First-principles data

Ba<sub>2</sub>CaPd<sub>4</sub>In<sub>3</sub> (space group P-4m2, #115) | r2SCAN | energy above hull 39 meV/atom | cohesive energy 3.65 eV/atom | states at Fermi level 0.61 per eV per atom | unenhanced Sommerfeld coefficient 14.5 mJ/(mol K²) | density 7.02 g/cm³
NbMoAs<sub>4</sub> (space group P2/m, #10), superlattice with 1/1 periodicity | PBEsol+DMFT | electronic heat capacity coefficient γ 5.898 mJ/(mol K²)
DyCo₂Ge₂ (space group I4/mmm) | r2SCAN | isochoric heat capacity (50 K) 32.0 J/(mol K) | isochoric heat capacity (100 K) 73.5 J/(mol K) | isochoric heat capacity (200 K) 106.5 J/(mol K) | isochoric heat capacity (298 K) 116.0 J/(mol K) | isochoric heat capacity (600 K) 122.5 J/(mol K) | isochoric heat capacity (1000 K) 124.0 J/(mol K)
ZrRh4Zn3 (space group R-3m) | r2SCAN | energy above hull 20 meV/atom | cohesive energy 4.64 eV/atom | states at Fermi level 0.43 per eV per atom | unenhanced Sommerfeld coefficient 8.00 mJ/(mol K²) | density 10.13 g/cm³
Gd<sub>3</sub>InN (space group Pm-3m, #221) | r2SCAN | vibrational entropy (50 K) 30.0 J/(mol K) | vibrational entropy (100 K) 80.0 J/(mol K) | vibrational entropy (200 K) 149.0 J/(mol K) | vibrational entropy (298 K) 195.0 J/(mol K) | vibrational entropy (600 K) 279.0 J/(mol K) | vibrational entropy (1000 K) 342.5 J/(mol K)
La2Co2AlC (space group Immm) | r2SCAN | isochoric heat capacity (50 K) 45.6 J/(mol K) | isochoric heat capacity (100 K) 86.4 J/(mol K) | isochoric heat capacity (200 K) 119.4 J/(mol K) | isochoric heat capacity (298 K) 132.0 J/(mol K) | isochoric heat capacity (600 K) 144.0 J/(mol K) | isochoric heat capacity (1000 K) 147.6 J/(mol K)
Ti<sub>3</sub>Au (space group P4/mmm, #123) | PBEsol | lowest optical phonon at the zone centre (negative if imaginary) 104.7 cm⁻¹ | mean linear thermal expansion coefficient at 300 K 10.03 10⁻⁶/K | mean Grüneisen parameter at 300 K 1.698 | heat capacity at constant pressure at 300 K 97.52 J/(mol K) | entropy at 298.15 K 136.00 J/(mol K)
MnIr<sub>2</sub>Se<sub>4</sub> (space group Fd-3m, #227) | r2SCAN, quasi-harmonic to first order, at constant pressure, with the electrons' part, if any | heat capacity at constant pressure at 300 K by r2SCAN 164.5 J/(mol K)
Ca<sub>3</sub>PdCu<sub>8</sub> (space group R3m, #160) | r2SCAN | energy above hull 89 meV/atom | cohesive energy 3.59 eV/atom | states at Fermi level 0.40 per eV per atom | unenhanced Sommerfeld coefficient 11.3 mJ/(mol K²) | density 6.48 g/cm³
HgZnS2 (space group I-42d) | r2SCAN | vibrational entropy (50 K) 28.8 J/(mol K) | vibrational entropy (100 K) 60.4 J/(mol K) | vibrational entropy (200 K) 110.8 J/(mol K) | vibrational entropy (298 K) 146.0 J/(mol K) | vibrational entropy (600 K) 212.8 J/(mol K) | vibrational entropy (1000 K) 263.2 J/(mol K)
Sc<sub>4</sub>NiC<sub>2</sub>Bi (space group P-6m2, #187) | r2SCAN | energy above hull 112 meV/atom | cohesive energy 5.36 eV/atom | states at Fermi level 0.35 per eV per atom | unenhanced Sommerfeld coefficient 6.56 mJ/(mol K²) | density 5.77 g/cm³ | formation energy with spin-orbit coupling -0.563 eV/atom
CuAgAu<sub>2</sub> (space group P4/mmm, #123) | r2SCAN | energy above hull 45 meV/atom | cohesive energy 3.43 eV/atom | states at Fermi level 0.27 per eV per atom | unenhanced Sommerfeld coefficient 2.52 mJ/(mol K²) | density 14.65 g/cm³ | formation energy with spin-orbit coupling -0.031 eV/atom